Calculations on Ti2V2O7 (P1) with HSE06 hybrid DFT yield a calculated E_g (direct) of 2.23 eV.
Calculations on Sr(OH)Cl·2H2O (P4/nmm) with r2SCAN+rVV10 shifted to the HSE06 gap yield an energy at which direct absorption first reaches 1 per micrometre of 6.87 eV, a calculated energy difference ΔE (absorption onset minus band gap) of 0.03 eV, an energy at which direct absorption first reaches 10 per micrometre of 8.35 eV, a direct absorption coefficient at 589 nm of 0.00 per μm and an ideal solar cell efficiency for a 0.5 μm thick absorber with direct absorption only of 0.0 %.
Calculations on the 99Ru Mössbauer spectrum of V5Ru6Zn (Immm) with r2SCAN meta-GGA yield an average isomer shift relative to Ru metal of -0.01 mm/s.
Calculations on Fm-3m Pt(100) on P4/nmm SrHCl(001) with r2SCAN+rVV10 yield a shortest interatomic distance across the interface of 2.44 Å and an interfacial dipole of 1.26 eV.
Calculations on SnV2I6 (R3m) with r2SCAN+rVV10 yield a modulus of rigidity of 10 GPa and an elastic modulus of 26 GPa.
With r2SCAN meta-GGA, we obtain for La3Cu2In9 (Immm) a width of the energy range where the principal components of Re ε differ in sign of 0.00 eV and a ⟨ε_2^inter⟩ (800–2500 nm) of 40.
With r2SCAN+SOC, we obtain for MnPt5Ag2 (I4/mmm) an Ag orbital magnetic moment (spin quantization axis along c) of -0.003 μ_B.
Calculations on InP2S6 (R3) with HSE06 hybrid DFT yield a calculated band gap of 0.00 eV.
With r2SCAN+rVV10, we obtain for CuTa2S6 (C2/m) a PDOS(E_F) of copper 3d orbitals per eV per atom of Cu of 0.41, a PDOS(E_F) of tantalum 5d orbitals per eV per atom of Ta of 0.48 and a PDOS(E_F) of sulfur 3p orbitals per eV per atom of S of 0.28.
With PET-OMat-S (machine-learned potential), we obtain for Au5InSb (P4/mmm) a Voigt–Reuss–Hill shear modulus of 7.21 GPa, an aggregate Young's modulus Y (VRH) of 21.07 GPa, a second-order elastic constant C11 of 101.4 GPa, a second-order elastic constant C12 of 85.48 GPa, a second-order elastic constant C13 of 75.87 GPa and a second-order elastic constant C33 of 116.7 GPa.
With r2SCAN meta-GGA, we obtain for NbPd2Cu2 (C2/m) a density of states at the Fermi level of 0.33 per eV per atom.
Calculations on a (10-10) film of MgCd3Zn2S6 (about 12 Å thick ({11-20} on the underlying hexagonal axes), with Se for the outermost S) with HSEsol yield an ionization energy of 6.79 eV.